{"compound": "monoclinic Mn2Ag3Cl8", "space_group": "#12", "method": "r²SCAN+U+rVV10", "average Bader charge of Ag [e]": 0.70, "average Bader charge of Mn [e]": 1.47, "average Bader charge of Cl [e]": -0.63}
{"compound": "cubic SnGaCo2(110) surface", "space_group": "#225", "method": "r²SCAN", "E_surf [J/m^2]": 1.10}
{"compound": "Cu_i at the Ge/Si(111) heterointerface", "system": "sheet concentration of 1.95×10¹⁴ atoms/cm²", "method": "HSE06", "remark": "another sort of site lies lower", "energy of an interstitial in bulk Si relative to the main interface site [eV]": -0.01, "energy of the interstitial configuration at the interface, measured from the primary interface site [eV]": 0.00, "relative energy (Ge site in the 2nd Ge atomic layer vs. main interface site) [eV]": -0.23, "energy of an interstitial in bulk Ge relative to the main interface site [eV]": 0.44}
{"compound": "tetragonal Cu2Sr2TeSF2", "space_group": "#99", "method": "r²SCAN", "remark": "without LO-TO splitting", "highest-frequency Γ mode without LO–TO splitting [cm⁻¹]": 302}